Calculated properties

rhombohedral Pb12MoS2 (R3m, #160) by r2SCAN+rVV10 => majority-minus-minority spin polarisation of the current 0.0 %, rms Fermi velocity 9.26 10⁵ m/s, smallest unscreened plasma frequency for any polarisation direction 1.77 eV, resistivity scaling figure of merit ρ0 × λ 11.7 10⁻¹⁶ Ω m², ρλ along the best axis 8.3 10⁻¹⁶ Ω m², resistivity–mean free path product along the least favorable axis 63.6 10⁻¹⁶ Ω m²
TaW2Al8 (C2/m) by r2SCAN => majority-minus-minority spin polarisation of the current 0.0 %, smallest unscreened plasma frequency for any polarisation direction 1.65 eV, ωp (maximum over directions) 2.13 eV, resistivity scaling figure of merit ρ0 × λ 30.7 10⁻¹⁶ Ω m², ρλ along the best axis 27.0 10⁻¹⁶ Ω m², resistivity–mean free path product along the least favorable axis 41.1 10⁻¹⁶ Ω m²
tetragonal PdNiSrAs2 (I4/mmm, #139) by r2SCAN+rVV10 => majority-minus-minority spin polarisation of the current 0.0 %, rms Fermi velocity 4.68 10⁵ m/s, smallest unscreened plasma frequency for any polarisation direction 1.97 eV, resistivity scaling figure of merit ρ0 × λ 19.5 10⁻¹⁶ Ω m², ρλ along the best axis 14.5 10⁻¹⁶ Ω m², resistivity–mean free path product along the least favorable axis 60.8 10⁻¹⁶ Ω m²
rhombohedral Lu2NBr2 (R-3m, #166) by r2SCAN => majority-minus-minority spin polarisation of the current 0.0 %, smallest unscreened plasma frequency for any polarisation direction 0.76 eV, ωp (maximum over directions) 4.09 eV, resistivity scaling figure of merit ρ0 × λ 26.4 10⁻¹⁶ Ω m², ρλ along the best axis 17.9 10⁻¹⁶ Ω m², resistivity–mean free path product along the least favorable axis 435.6 10⁻¹⁶ Ω m²
monoclinic La3Si3Cl2 (C2/m, #12) by r2SCAN+rVV10 => majority-minus-minority spin polarisation of the current 0.0 %, rms Fermi velocity 3.34 10⁵ m/s, smallest unscreened plasma frequency for any polarisation direction 0.62 eV, resistivity scaling figure of merit ρ0 × λ 51.2 10⁻¹⁶ Ω m², ρλ along the best axis 22.8 10⁻¹⁶ Ω m², resistivity–mean free path product along the least favorable axis 325.8 10⁻¹⁶ Ω m²
cubic AlFe3H (Pm-3m, #221) by r2SCAN => majority-minus-minority spin polarisation of the current 44 %
rhombohedral TaS2 (R-3m, #166) by r2SCAN => majority-minus-minority spin polarisation of the current 0.0 %, smallest unscreened plasma frequency for any polarisation direction 1.49 eV, ωp (maximum over directions) 5.73 eV, resistivity scaling figure of merit ρ0 × λ 14.0 10⁻¹⁶ Ω m², ρλ along the best axis 9.7 10⁻¹⁶ Ω m², resistivity–mean free path product along the least favorable axis 123.3 10⁻¹⁶ Ω m²
rhombohedral Pd2Th2Y (R-3, #148) by r2SCAN => majority-minus-minority spin polarisation of the current -4 %, smallest unscreened plasma frequency for any polarisation direction 2.14 eV, ωp (maximum over directions) 2.18 eV, resistivity scaling figure of merit ρ0 × λ 23.7 10⁻¹⁶ Ω m², ρλ along the best axis 23.6 10⁻¹⁶ Ω m², resistivity–mean free path product along the least favorable axis 23.7 10⁻¹⁶ Ω m²
AlB (P63/mmc) by r2SCAN => majority-minus-minority spin polarisation of the current 0.0 %
tetragonal ZrHf2ScN4 (P4/mmm, #123) by r2SCAN => majority-minus-minority spin polarisation of the current 0.0 %
orthorhombic SnIn2Pt2Pd (Cmmm, #65) by r2SCAN+rVV10 => majority-minus-minority spin polarisation of the current 0.0 %, rms Fermi velocity 6.88 10⁵ m/s, smallest unscreened plasma frequency for any polarisation direction 3.72 eV, resistivity scaling figure of merit ρ0 × λ 12.7 10⁻¹⁶ Ω m², ρλ along the best axis 7.5 10⁻¹⁶ Ω m², resistivity–mean free path product along the least favorable axis 23.3 10⁻¹⁶ Ω m²
orthorhombic BaGe4Si2 (Cmcm, #63) by r2SCAN+rVV10 => majority-minus-minority spin polarisation of the current 0.0 %, rms Fermi velocity 8.23 10⁵ m/s, smallest unscreened plasma frequency for any polarisation direction 1.72 eV, resistivity scaling figure of merit ρ0 × λ 20.8 10⁻¹⁶ Ω m², ρλ along the best axis 8.2 10⁻¹⁶ Ω m², resistivity–mean free path product along the least favorable axis 89.0 10⁻¹⁶ Ω m²
Nb2C (P-3m1) by r2SCAN+rVV10 => majority-minus-minority spin polarisation of the current 0.0 %, rms Fermi velocity 4.51 10⁵ m/s, smallest unscreened plasma frequency for any polarisation direction 3.02 eV, resistivity scaling figure of merit ρ0 × λ 25.2 10⁻¹⁶ Ω m², ρλ along the best axis 23.0 10⁻¹⁶ Ω m², resistivity–mean free path product along the least favorable axis 26.5 10⁻¹⁶ Ω m²
orthorhombic CoLuC2 (Amm2, #38) by r2SCAN+rVV10 => majority-minus-minority spin polarisation of the current 0.0 %, rms Fermi velocity 2.75 10⁵ m/s, smallest unscreened plasma frequency for any polarisation direction 2.09 eV, resistivity scaling figure of merit ρ0 × λ 20.9 10⁻¹⁶ Ω m², ρλ along the best axis 13.4 10⁻¹⁶ Ω m², resistivity–mean free path product along the least favorable axis 32.0 10⁻¹⁶ Ω m²
tetragonal Cu3LaPO (P4/nmm, #129) by r2SCAN+rVV10 => majority-minus-minority spin polarisation of the current 0.0 %, rms Fermi velocity 4.94 10⁵ m/s, smallest unscreened plasma frequency for any polarisation direction 0.40 eV, resistivity scaling figure of merit ρ0 × λ 23.3 10⁻¹⁶ Ω m², ρλ along the best axis 15.8 10⁻¹⁶ Ω m², resistivity–mean free path product along the least favorable axis 538.2 10⁻¹⁶ Ω m²
hexagonal AlAuTi (P6_3/mmc, #194) by r2SCAN => majority-minus-minority spin polarisation of the current 0.0 %, smallest unscreened plasma frequency for any polarisation direction 2.21 eV, ωp (maximum over directions) 3.76 eV, resistivity scaling figure of merit ρ0 × λ 20.5 10⁻¹⁶ Ω m², ρλ along the best axis 12.3 10⁻¹⁶ Ω m², resistivity–mean free path product along the least favorable axis 30.7 10⁻¹⁶ Ω m²